Calculated properties

We ran r2SCAN on La2NpPuN6 (P21/c) and found that its largest spin moment within a sphere is 1.92 μB, its mean spin splitting in the top 1 eV of filled states is 0.025 eV, its mean spin splitting in the bottom 1 eV of empty states is 0.043 eV and its best other order less best altermagnet is 0.2 meV per magnetic atom.

We ran r2SCAN on AmTeO5 (P-1) and found that its largest spin moment within a sphere is 4.49 μB.

We ran r2SCAN on MnRu6Al5 (Cmmm) and found that its largest spin moment within a sphere is 3.02 μB.

When Ti4Ta3 (P21/m) is calculated with r2SCAN, the largest spin moment within a sphere is 0.67 μB.

When MnAs4 (C2/m) is calculated with r2SCAN, the largest spin moment within a sphere is 3.81 μB.